Calculated properties

InSr<sub>2</sub>S<sub>4</sub> (P-1) by DFT-HSE06 -> theoretical bandgap energy 2.76 eV
SrRh<sub>2</sub>P<sub>4</sub>O<sub>14</sub> (P-1) by DFT-r2SCAN -> principal component of the electric field gradient at the strontium site -10.9 ×10²¹ V/m², EFG asymmetry (Sr) 0.91, size of the Sr NMR quadrupolar coupling C<sub>Q</sub> 80.2 MHz, highest Sr NQR frequency 12.4 MHz
In<sub>4</sub>Co<sub>2</sub>La<sub>3</sub> (P3), neutral antisite indium on the cobalt sublattice (9-fold site), supercell of 27 atoms by SG4 -> mean density of states in a window of roughly ±0.4 eV centred on E<sub>F</sub> 0.809 states/eV per atom
Mg<sub>3</sub>Si<sub>6</sub>As<sub>8</sub> (P4<sub>3</sub>32) by DFT-r2SCAN -> m<sub>e</sub>* (DOS) 2.9 m0, effective density of states in the conduction band at 300 K 1.2e+20 cm⁻³, CB1–CB2 separation 0.00 eV, hole mass 4.1 m0, hole DOS effective mass 7.2 m0, 300 K effective density of valence-band states N<sub>V</sub> 4.9e+20 cm⁻³
Nb<sub>3</sub>Mg<sub>5</sub>N<sub>8</sub> (R-3m) by DFT-r2SCAN -> ⟨q<sub>Bader</sub>⟩(Mg) 1.72 e, ⟨q<sub>Bader</sub>⟩(Nb) 2.33 e, ⟨q<sub>Bader</sub>⟩(N) -1.95 e
TiZnBaSe<sub>4</sub> (1 0 0) (P4/nbm), 4.1 Å thick film by DFT-HSE06 -> theoretical bandgap energy 2.91 eV
Ti<sub>4</sub>Fe<sub>7</sub>O<sub>18</sub> (P3) by r2SCAN+U -> volume per atom 11.2 Å³ per atom
C36H34N2 (P-1) by r2SCAN+rVV10 shifted to the HSE06 gap -> zero-frequency electronic refractive index 1.88, optical dielectric constant 3.53, n(589 nm) 2.02, Δn(λ → ∞) 0.453, birefringence at 589 nm 0.700, threshold energy for direct absorption of 1 per micrometer 2.91 eV
Al<sub>4</sub>Zn<sub>2</sub>Sr<sub>3</sub> (P-6m2) by DFT-r2SCAN -> ħω_p (intraband, unscreened) 3.55 eV, minimum unscreened plasma energy over polarizations 3.30 eV, lowest bulk plasmon energy 11.53 eV, −ε<sub>1</sub>/ε<sub>2</sub> at 633 nm 0.25, percentage of solar radiation absorbed by an opaque slab 41 %, luminous transmittance T<sub>lum</sub> for a 10 nm thin film 36 %
C<sub>14</sub>H<sub>6</sub>Br<sub>2</sub>O<sub>2</sub> (P-1), pressurized to 2 GPa by GW (G0W0@PBEsol) -> theoretical direct gap E<sub>g</sub>,dir 2.648 eV
PdCo<sub>9</sub>Fe<sub>2</sub> (P3m1) by MACE-MPA-0 (machine-learned potential) -> volume per atom 11.7 Å³ per atom
Ag<sub>2</sub>LiF<sub>6</sub> (C2/c) by DFT-HSE06 -> theoretical bandgap energy 1.98 eV
Sn<sub>2</sub>InSc (P4/mmm) by DFT-r2SCAN -> ε<sub>1</sub> at 633 nm -15, imaginary part of the dielectric constant at a wavelength of 633 nm 25
Cr2Ge2O7 (C2/m) by r2SCAN+U (remark: has imaginary modes) -> most imaginary phonon frequency -89 cm-1, maximum phonon frequency 1150 cm-1, highest longitudinal-optic mode frequency at the Brillouin zone centre 1150 cm-1
Zn<sub>15</sub>Cu<sub>2</sub>Ba<sub>2</sub> (R-3m) by DFT-r2SCAN -> g(E<sub>F</sub>) 0.39 per eV per atom
InPtRhMn (I-4m2) by DFT-r2SCAN -> largest magnetic moment from the spin density integrated over an atomic sphere 4.09 Bohr magnetons
Pd<sub>6</sub>MnSb (P4/mmm) by DFT-r2SCAN -> Drude plasma energy ħΩ_p 3.36 eV, root-mean-square Fermi velocity 3.56 ×10⁵ m/s, interconnect figure of merit ρλ 18.2 ×10⁻¹⁶ Ω m², smallest principal plasma frequency 3.30 eV, largest principal plasma frequency 3.39 eV, ρ<sub>0λ</sub> along the best axis 17.7 ×10⁻¹⁶ Ω m²
NaAuI<sub>4</sub>O<sub>12</sub> (P1) by DFT-r2SCAN -> K<sub>0</sub> 23 GPa
CoGeMoSe<sub>6</sub> (P6<sub>3</sub>mc) by r2SCAN+rVV10 -> calculated density 6.21 g/cm³, energy relative to competing phases 157 meV atom⁻¹, cohesive energy per atom 3.79 eV atom⁻¹, electronic density of states at the Fermi level N(E<sub>F</sub>) 0.14 per eV per atom
Cs3RbTlAl3S8 (Cc), start: r²SCAN by G0W0@r2SCAN -> lowest direct r2SCAN+G0W0 bandgap 3.47 eV, smallest vertical gap minus band gap by single-shot GW on r2SCAN orbitals 0.04 eV
CrCs<sub>2</sub>Se<sub>2</sub>S (C2/c) by r2SCAN+rVV10 -> size of the Cr NMR quadrupolar coupling C<sub>Q</sub> 21.0 MHz, highest Cr NQR frequency 10.5 MHz, principal component of the electric field gradient at the selenium site 8.50 ×10²¹ V/m², EFG asymmetry (Se) 0.48, principal component of the electric field gradient at the sulfur site -7.05 ×10²¹ V/m², EFG asymmetry (S) 0.22
Y<sub>2</sub>GeRuO<sub>8</sub> (C2) by r2SCAN shifted to the HSE06 gap -> zero-frequency electronic refractive index 2.29, optical dielectric constant 5.27, n(589 nm) 2.63, Δn(λ → ∞) 0.178, birefringence at 589 nm 0.477, threshold energy for direct absorption of 1 per micrometer 1.99 eV
Pt<sub>2</sub>CuTe<sub>4</sub> (Cmmm) by r2SCAN+rVV10 -> reflectivity (450 nm) 53 %, reflectivity (550 nm) 54 %, reflectivity (633 nm) 53 %, reflectivity (650 nm) 53 %
InGeS<sub>3</sub> (C2/m), ultrathin sheet, 1 monolayer by rVV10 -> formation energy per atom -0.42 eV atom⁻¹
YAg2Au4Al (R-3m) by DFT-r2SCAN -> Drude plasma energy ħΩ_p 5.92 eV, root-mean-square Fermi velocity 9.44 ×10⁵ m/s, interconnect figure of merit ρλ 13.7 ×10⁻¹⁶ Ω m², smallest principal plasma frequency 5.24 eV, largest principal plasma frequency 6.23 eV, ρ<sub>0λ</sub> along the best axis 12.7 ×10⁻¹⁶ Ω m²
Ba2MnF6 (P-3m1) by r2SCAN+U shifted to the HSE06 gap -> n<sub>⊥c</sub> (λ = 589 nm) 1.59, refractive index along the c axis at 589 nm 1.60
Zr<sub>5</sub>Hf<sub>2</sub>Sc (I4/mmm) by DFT-r2SCAN -> interband imaginary permittivity ε″ at 3 eV 15, interband imaginary permittivity ε″ at 5 eV 7.1
PaTh<sub>3</sub>Se<sub>4</sub> (I4/mmm) by r2SCAN+rVV10 -> volume-normalised absorption cross-section of a small spherical particle in water over 400–700 nm 31 μm²/μm³, volume-normalised absorption cross-section of a small spherical particle in water over 700–1350 nm 4.3 μm²/μm³
AlInMgTe<sub>4</sub> (I-4) by r2SCAN+rVV10 -> rms displacement of Te along c at 298 K 0.123 Å, rms thermal displacement of Te atoms normal to the c axis at 298 K 0.121 Å
AgPt (Pm-3m) by GW (G0W0@PBEsol) -> theoretical bandgap energy 0.00 eV
Ga<sub>2</sub>MnSe<sub>2</sub>S<sub>2</sub> (P1) by DFT-r2SCAN -> VB1–VB2 splitting in the spin channel of the VBM 0.15 eV
IrCoHf<sub>2</sub> (P4/mmm) by DFT-r2SCAN -> g(E<sub>F</sub>) 0.48 per eV per atom